Calculated properties

crystal & space group & case & lab value & method & remark & result \\
\hline
Cu$_2$RbCs$_3$F$_9$ & P-3m1 & - & - & DFT (r2SCAN) & - & zz component of the Rb electric-field-gradient tensor in its principal axis system -5.21 ×10²¹ V/m²; quadrupole asymmetry parameter for rubidium 0.27; Rb quadrupolar coupling magnitude 16.8 MHz; frequency of the uppermost Rb NQR line 8.51 MHz; zz component of the Cu electric-field-gradient tensor in its principal axis system -13.4 ×10²¹ V/m²; quadrupole asymmetry parameter for copper 0.05 \\
cubic ZrMgF$_6$ & - & - & - & DFT (r2SCAN) & - & occupation n_4d per Zr atom 1.5; Zr 4d-band center vs. VBM (occupied states) -2.29 eV; occupation n_2p per F atom 5.6; F 2p-band center vs. VBM (occupied states) -1.29 eV \\
GeAsSe & Pnna & S dopant on a Se site, growth conditions most conducive to defect formation & - & r2SCAN+rVV10 with HSE06 band edges & further charges may be stable & midgap formation energy 0.00 eV \\
Ta3Co & P4/mmm & - & - & revTPSS & - & density of states within about 0.2 eV of the Fermi energy 0.906 states/eV per atom; ⟨v$_F$⟩ 3.854 10⁵ m/s \\
SnScAuTe$_3$ & P2$_1$/m & conduction electrons & - & r2SCAN+SOC & The undoped crystal's own electrons and holes change the coefficient by 10 μV/K or more up to 10¹⁸ per cm³ at 300 K, up to 10¹⁹ at 600 K and up to 10²⁰ at 900 K, and the second set's often at heavier doping and lower temperature too. Those values, of which some even have their sign reversed, hang on the gap, and on giving electrons and holes the same relaxation time. r2SCAN usually makes a gap too narrow. HSE06 gives these bands a gap of 0.54 eV & Seebeck coefficient α for a doping density of 1e+18/cm³ at 600 K 27 μV K⁻¹; Seebeck coefficient α for a doping density of 1e+19/cm³ at 600 K -211 μV K⁻¹; Seebeck coefficient α for a doping density of 1e+20/cm³ at 600 K -220 μV K⁻¹; Seebeck coefficient α for a doping density of 1e+21/cm³ at 600 K -93 μV K⁻¹ \\
Mg$_2$AsI & R-3m & - & - & r2SCAN+rVV10 & - & atomic volume 25 Å^3/atom \\
IrCoSi$_4$ & R-3m & - & - & PET-OMat-S (machine-learned potential) & without LO-TO splitting & maximum zone-center phonon frequency (no LO-TO splitting) 345 cm^-1 \\
ordered inverse spinel SnZn$_2$O$_4$ & P4$_1$22 & Al dopant on a Zn site, Wyckoff site 4a, x = 0, y = 0.22, z = 0 & - & r2SCAN with HSE06 band edges & - & (0/+) charge transition level above the VBM 3.23 eV; (0/+) charge transition level below the CBM 0.03 eV \\
AgYS2 & Amm2 & - & - & DFT (PBEsol) & - & electron band mass 0.48 m₀ \\
SrLiSb & Pnma & (101) surface plane, outermost layer Li, subsurface Sb & - & r2SCAN+rVV10 & - & γ$_{surf}$ 0.8 J m-2 \\
BiSO$_4$F & C2/m & - & - & DFT (r2SCAN) & - & elastic tensor component C$_{44}$ 12.8 GPa; elastic tensor component C$_{55}$ 25.1 GPa; elastic tensor component C$_{66}$ 2.1 GPa; elastic tensor component C$_{15}$ 5.4 GPa; elastic tensor component C$_{25}$ -10.4 GPa; elastic tensor component C$_{35}$ 1.3 GPa \\
Ga$_5$MgCa$_6$ & Cmmm & - & - & DFT (r2SCAN) & - & color coordinate L* 79; CIE 1976 a* coordinate 4; b* -3; C*$_{ab}$ 5 \\
Zn$_3$Ta$_2$Ti$_4$C$_3$ & C2/c & - & - & DFT (r2SCAN) & - & zz component of the Ta electric-field-gradient tensor in its principal axis system 10.6 ×10²¹ V/m²; quadrupole asymmetry parameter for tantalum 0.10; Ta quadrupolar coupling magnitude 809 MHz; frequency of the uppermost Ta NQR line 173 MHz \\
C12H16Cl2AuN4O2 & P-1, No. 2 & -0.8% biaxial strain in the (001) plane & - & HSE06+D3(BJ) & - & atomic volume 10 Å^3/atom \\
W$_3$Lu$_2$O$_{12}$ & Pbcn & - & - & DFT (r2SCAN) & - & zz component of the Lu electric-field-gradient tensor in its principal axis system 3.63 ×10²¹ V/m²; quadrupole asymmetry parameter for lutetium 0.27; Lu quadrupolar coupling magnitude 306 MHz; frequency of the uppermost Lu NQR line 65.1 MHz \\
film of Mg(0001) on YB$_2$(10−11) (aluminium diboride structure) & - & - & - & r2SCAN+rVV10 & - & work of separation W$_{sep}$ 1.66 J m-2; work of adhesion W$_{ad}$ (at most 2γ_metal) 1.33 J m-2; wetting angle θ 0 °; vertical distance across the interface 2.17 Å \\
Zr$_2$Hf$_2$LaSr$_2$TlO$_{12}$ & P1 & - & - & DFT (r2SCAN) & - & heat of formation -3.4 eV per atom \\
KAsO$_3$ & P2$_1$2$_1$2$_1$ & (011) surface plane, outermost layer KO, subsurface KO and O, from the bulk band edges & - & hybrid DFT (HSE06) & - & CBM depth below vacuum 2.0 eV \\
Ba$_2$P & Cmce & Cs dopant on a Ba site, 1 out of 16 & - & DFT (r2SCAN) & doubtful: the cells may differ in a second way, such as a distortion that only some of them made, so their differences needn't come from the stated change & density of states within about 0.4 eV of the Fermi energy 0.507 states/eV per atom \\
PdMnO$_4$ & P2$_1$/c & - & - & r2SCAN+U & - & theoretical direct band gap 1.25 eV \\
RbAmO$_5$C & P6$_3$/mmc & - & - & hybrid DFT (HSE06) & - & theoretical direct band gap 2.53 eV \\
hexagonal Ru(10-11)/cubic ZnS(110) & - & - & - & r2SCAN+rVV10 with HSE06 band edges & this method failed a lab check: a barrier's change between two metals on one substrate & Schottky barrier height for electrons 0.87 eV; Schottky barrier height for holes 2.54 eV \\
AgCs$_2$As & Cmcm & - & - & SevenNet-0 (machine-learned potential) & - & atomic volume 39 Å^3/atom \\
P6/mmm SrAg5(0001) on Pbcm CaNb2O4(010) & - & - & - & r2SCAN+rVV10 & - & d$_{min}$ (film–substrate) 2.95 Å; interface dipole potential step ΔV 1.69 eV \\
AgAlTeS & Cc & - & - & HSEsol, of the electrons alone, at long wavelengths & - & optical anisotropy Δn 0.082; refractive index (RI) 2.522 \\
BiSr$_4$SbO & I4mm & holes in the valence band & - & HSE06+SOC & - & peak relaxation-time-normalized power factor at 300 K 4.2 ×10¹⁰ W/(m K² s); peak relaxation-time-normalized power factor at 600 K 12 ×10¹⁰ W/(m K² s); peak relaxation-time-normalized power factor at 900 K 20 ×10¹⁰ W/(m K² s) \\
RbAcTa2O7 & P4/mmm & - & - & DFT (r2SCAN) & - & elastic tensor component C$_{11}$ 255 GPa; elastic tensor component C$_{12}$ 14.6 GPa; elastic tensor component C$_{13}$ 50.3 GPa; elastic tensor component C$_{33}$ 101 GPa; elastic tensor component C$_{44}$ 5.2 GPa; elastic tensor component C$_{66}$ 69.3 GPa \\
ZB InP & - & N–Sn complex (N$_\text{P}$–Sn$_\text{In}$) & - & hybrid DFT (HSE06) & - & E$_b$ for E$_F$ at the VBM (energy released on pairing) -0.13 eV; E$_b$ for E$_F$ at midgap (energy released on pairing) -0.13 eV; E$_b$ for E$_F$ at the CBM (energy released on pairing) -0.07 eV; E$_b$ for neutral defects (energy released on pairing) -0.07 eV \\
HfCu$_2$BaS$_4$ & I222 & uniaxial [100] strain of +2.4% & - & DFT (PBEsol) & - & lowest optical phonon frequency at Γ (imaginary shown as negative) -31.23 cm^-1; mean electronic dielectric constant ε$_∞$ 7.170; n$_{avg}$ (long-wavelength limit, mean over directions) 2.678 \\
B1 NpS & - & - & ordered moment = 0.9 μB (for Np, 4.2 K) & PBEsol+D4 & - & density of states within about 0.2 eV of the Fermi energy 2.905 states/eV per atom; ⟨v$_F$⟩ 1.161 10⁵ m/s; spin polarisation of the electronic states near the Fermi level 78.48 %; largest single-site spin moment (m$_{max}$) 3.174 Bohr magnetons \\
Al$_2$NbNi & P4/mmm & - & - & DFT (PBEsol) & - & atomic volume 14 Å^3/atom \\
TiCo6Ga & P4/mmm & - & - & DFT (r2SCAN) & - & bulk modulus 184 GPa \\